DFT results

Li2InI3 (lithium indium iodide) (space group #63); vdW-DF3-opt2; cell volume per atom: 31 Å³ per atom
Ca6HgZn14Sb14 (space group P-3), no spin; HSEsol; mass per unit volume: 5.86 g/cm^3
Sr6YCr(BO3)6 (space group #148); r²SCAN+U; square root of the per-axis mean-square displacement (MSD) of Sr at 0 K: 0.040 Å; square root of the per-axis mean-square displacement (MSD) of Y at 0 K: 0.036 Å; square root of the per-axis mean-square displacement (MSD) of Cr at 0 K: 0.037 Å; square root of the per-axis mean-square displacement (MSD) of B at 0 K: 0.052 Å; square root of the per-axis mean-square displacement (MSD) of O at 0 K: 0.059 Å
Dy2OS2 (space group #62), S-site Cl, 4c position, (x, y, z) = (0.32, 0.25, 0.55), growth chemical potentials minimizing the defect's E_form; r²SCAN with HSE06 band edges (remark: further charges may be stable); E_form at the VBM (q = +1): -2.10 eV
Li2NiO2 (lithium nickel oxide) (space group #71); r²SCAN+U; average on-site harmonic force constant for lithium: 83 N/m; average on-site harmonic force constant for nickel: 354 N/m; average on-site harmonic force constant for oxygen: 232 N/m
intermetallic Ca2Mg3Rh2 (space group #12); DFT-r2SCAN; cell volume per atom: 22 Å³ per atom
Nb3WTe6Se2 (space group Imm2); r²SCAN+rVV10; electric field gradient Vzz at W: -18.9 ×10²¹ V/m²; ηQ(W): 0.77; electric field gradient Vzz at Se: -9.80 ×10²¹ V/m²; ηQ(Se): 0.66
Cccm SrGa2Te4(010) on Fd-3m Ge(111); r²SCAN+rVV10; separation work: 0.699 J m⁻²; closest atomic contact across the interface: 2.76 Å; interface dipole Δ: -1.66 eV
Na3Ca2TaS6 (space group C2/m); DFT-HSE06; calculated band-gap energy: 2.4 eV
La2AgPtO6 (lanthanum silver platinum oxide) (space group #12); r²SCAN shifted to the HSE06 gap; calculated optical absorption onset relative to Eg: 0.09 eV; lowest photon energy with direct absorption coefficient α_dir ≥ 10 μm⁻¹: 1.53 eV; absorption coefficient at 589 nm from direct transitions: 29 per μm; ideal solar cell efficiency η (thickness L = 0.5 μm, direct absorption): 29.7 %
CsSc20S22 (cesium scandium sulfide) (space group #25); r²SCAN+rVV10; mass per unit volume: 3.47 g/cm^3; energy above the convex hull of competing phases: 22 meV atom⁻¹; cohesive energy Ec: 5.70 eV/atom; N(EF): 0.45 per eV per atom
intermetallic Sc4ZrGa5 (space group #123); DFT-r2SCAN; mass per unit volume: 5.54 g/cm^3
AuRhS2 (gold rhodium sulfide) (space group #166); DFT-r2SCAN; optical permittivity ε_opt: 12.4; ε_ion: 0.38; refraction index: 3.52; birefringence magnitude: 0.217; R (below Eg): 0.311; high-frequency polarizability α∞: 14.3 Å³ per formula unit
intermetallic Pd2TiIn (space group #225); DFT (LDA); formation enthalpy: -0.6 eV/atom
intermetallic NiPd3Pt12 (space group #123); DFT-r2SCAN; magnetisation μ0M: 0.21 T; spin polarization at the Fermi level: -30 %
RhSnS (rhodium tin sulfide) (space group #14), positive charge carriers (holes); r²SCAN + spin-orbit coupling (remark: The undoped crystal's own electrons and holes change the coefficient by 10 μV/K or more up to 10¹⁸ per cm³ at 300 K, up to 10¹⁹ at 600 K and up to 10²⁰ at 900 K, and the second set's often at heavier doping and lower temperature too. Those values hang on the gap, and on giving electrons and holes the same relaxation time. r2SCAN usually makes a gap too narrow. HSE06 gives these bands a gap of 0.53 eV); 900 K Seebeck coefficient when doped to 1e+18 carriers per cubic centimeter: 137 uV/K; 900 K Seebeck coefficient when doped to 1e+19 carriers per cubic centimeter: 148 uV/K; 900 K Seebeck coefficient when doped to 1e+20 carriers per cubic centimeter: 200 uV/K; 900 K Seebeck coefficient when doped to 1e+21 carriers per cubic centimeter: 113 uV/K
SrNiAs (strontium nickel arsenide) (space group #194); DFT-r2SCAN; nickel site moment: 0.19 Bohr magnetons
Cs2PbCdBr3Cl3 (space group #146); DFT-HSE06; calculated minimum direct band gap: 3.95 eV
Nb2CdCl6 (space group C2/m); rVV10; bulk elastic modulus: 21 GPa
CsYMgS3 (cesium yttrium magnesium sulfide) (space group #63); DFT-HSE06; calculated minimum direct band gap: 3.95 eV
Na2Ho2B2TeO10 (space group #14); DFT-r2SCAN; frequency of the strongest IR mode: 1379 cm-1; intensity of the strongest infrared line: 2890 km/mol; sum of infrared (IR) band intensities: 12595 km/mol; maximum polar-mode LO frequency ωLO: 1466 cm-1
TaSSe, atomically thin sheet, uniaxial strain εxx = +3%, x ∥ shortest lattice vector; r²SCAN+rVV10; density of electronic states g(E) within roughly 0.2 eV on either side of the Fermi level: 0.787 states/eV per atom; strain energy per atom: 9.053 meV atom⁻¹; σ2D (uniaxial, tensile positive): 2.855 N/m
Zn2InGaO5 (space group Cm); DFT-r2SCAN; hole effective mass along a: 27 m0; effective mass of holes in the b direction: 38 m0
In3N2P (space group #156), uniaxially strained by +1% along [11-20]; DFT-r2SCAN; lowest q = 0 optical phonon frequency ν_opt (minus sign if imaginary): 36.53 cm-1